DFT results

At the r2SCAN+U level, orthorhombic PdNiCuO4 (Imma, #74) shows a m(Cu) of -0.44 Bohr magnetons and a m(Ni) of 1.51 Bohr magnetons.